Crystal	Symmetry	Theory	Conventional cell volume [Å³]	Number of atoms in the cell
orthorhombic AlS	Fmm2, No. 42	r²SCAN+D3(BJ)	351.4	16